Calculated properties

barium copper scandium oxide Ba2CuScO4 (P4/mmm)
functional: DFT-r2SCAN
E_form: -2.8 eV per atom

intermetallic Ti5Ga11 (P4mm)
functional: MACE-MPA-0 (machine-learned potential)
E_form: -0.4 eV per atom

SnP2Se6 (R3)
functional: DFT-HSE06
E_form: -0.2 eV per atom

Cs2B6H6 (Fm-3m)
functional: DFT-r2SCAN
E_form: -0.4 eV per atom

aluminum monoselenide (Fm-3m)
functional: DFT-r2SCAN
E_form: -0.4 eV per atom

intermetallic BaAu2Sn (R-3m)
functional: PBEsol+D3
remark: doubtful: it includes the strain energy of another functional's geometry
E_form: -0.5 eV per atom

intermetallic Ba2CuZnAl2 (P-6m2)
functional: rSCAN
remark: doubtful: it includes the strain energy of another functional's geometry
E_form: -0.1 eV per atom

magnesium ruthenium nickel carbide MgRuNi2C (P4/mmm)
functional: AM05
E_form: -0.1 eV per atom